With PBEsol+DMFT, we obtain for B11 TiAg (space group P4/nmm, no. 129) (under uniaxial strain of +2.4% in the [110] direction) an electronic specific heat coefficient C$_{el}$/T of 1.754 mJ/(mol K²).
Calculations on Mo$_{2}$CrRuN$_{4}$ (space group P-3m1, no. 164) (P-3m1 site ordering, fraction of unlike pairs = 18%) with PBEsol+DMFT yield an electronic specific heat coefficient C$_{el}$/T of 24.848 mJ/(mol K²).
Calculations on In2Ni3As (space group R-3m) with PBEsol+DMFT yield an electronic specific heat coefficient C$_{el}$/T of 7.638 mJ/(mol K²).
Calculations on HfVTa$_{4}$Si$_{4}$ (space group P4/m, no. 83) with PBEsol+DMFT yield an electronic specific heat coefficient C$_{el}$/T of 17.76 mJ/(mol K²).
With PBEsol+DMFT, we obtain for Co$_{3}$ZnC (space group Pm-3m, no. 221) an electronic specific heat coefficient C$_{el}$/T of 23.835 mJ/(mol K²).
Calculations on Ti2VAu (space group P42/mmc) with PBEsol+DMFT yield an electronic specific heat coefficient C$_{el}$/T of 11.576 mJ/(mol K²).
With PBEsol+DMFT, we obtain for Co$_{4}$Pt$_{5}$Zn (space group P4/mmm, no. 123) an electronic specific heat coefficient C$_{el}$/T of 223.1 mJ/(mol K²).
With PBEsol+DMFT, we obtain for Ag5CoAl4 (space group P4/mmm) an electronic specific heat coefficient C$_{el}$/T of 42.82 mJ/(mol K²).
With PBEsol+DMFT, we obtain for the (11-20) face of NbCuSe$_{2}$ (space group P6$_{3}$mc, no. 186) (3.5 Å thick layer) an electronic specific heat coefficient C$_{el}$/T of 25.120 mJ/(mol K²).
Calculations on TiPd$_{2}$Zn (space group I4/mmm, no. 139) with PBEsol+DMFT yield an electronic specific heat coefficient C$_{el}$/T of 5.240 mJ/(mol K²).
With PBEsol+DMFT, we obtain for Mn$_{2}$Fe$_{5}$Ni (space group Imm2, no. 44) an electronic specific heat coefficient C$_{el}$/T of 51.232 mJ/(mol K²).
Calculations on Co$_{2}$PdNi (space group P-6m2, no. 187) with PBEsol+DMFT yield an electronic specific heat coefficient C$_{el}$/T of 138.40 mJ/(mol K²).
With PBEsol+DMFT, we obtain for Mo2N (space group P-31m) an electronic specific heat coefficient C$_{el}$/T of 5.628 mJ/(mol K²).
Calculations on WPd4 (space group I4/m) with PBEsol+DMFT yield an electronic specific heat coefficient C$_{el}$/T of 9.715 mJ/(mol K²).
Calculations on HfTiIr$_{2}$Ag$_{2}$Ga$_{2}$ (space group P-4m2, no. 115) with PBEsol+DMFT yield an electronic specific heat coefficient C$_{el}$/T of 13.184 mJ/(mol K²).
Calculations on TiAu$_{2}$ (space group I4/mmm, no. 139) with PBEsol+DMFT yield an electronic specific heat coefficient C$_{el}$/T of 6.753 mJ/(mol K²).